Calculated properties

| Crystal | Space group | System | Functional | Result |
|---|---|---|---|---|
| Mo2 Ru5 | R-3m | - | r2SCAN+D3(BJ)-ATM+SOC | density of states within about 0.2 eV of the Fermi energy 1.120 states/eV per atom |
| B2 C5 Pr5 | P4/ncc | (001) surface plane, Pr4C-terminated, with 4 C beneath | DFT-r2SCAN | surface energy 1.18 J/m² |
| As1 Ir1 O1 Y1 | P4/nmm | - | DFT-r2SCAN | DOS(EF) 0.25 per eV per atom |
| Ba2 N3 P1 | P-1 | electrons | r2SCAN + spin-orbit coupling | thermopower at 900 K for a doping level of 1e+18 cm⁻³ -700 uV/K; thermopower at 900 K for a doping level of 1e+19 cm⁻³ -502 uV/K; thermopower at 900 K for a doping level of 1e+20 cm⁻³ -308 uV/K; thermopower at 900 K for a doping level of 1e+21 cm⁻³ -137 uV/K |
| Cs1 Li1 Lu10 Na4 O18 | C2/m | - | DFT-r2SCAN | incompressibility 65 GPa |
| F6 Li1 Os1 | R-3 | - | DFT-r2SCAN | effective mass of electrons 22.00 m_e |
| ErCoO3 | Pnma | - | r2SCAN+U | DOS effective mass md* of the conduction band 3.3 m_e; NC (300 K) 1.5e+20 cm^-3; energy separation to the next conduction band 0.00 eV; hole effective mass mp* 6.1 m_e; density-of-states mass md* for holes 18 m_e; NV (300 K) 1.9e+21 cm^-3 |
| KHC3O2 | P2_1/c | - | DFT-r2SCAN | potassium phonon band centre 126 1/cm; hydrogen phonon band centre 1615 1/cm; carbon phonon band centre 883 1/cm; oxygen phonon band centre 471 1/cm |